Calculated properties

Ca₃AlN₃ in Cmce; r²SCAN; theoretical least direct gap: 2.54 eV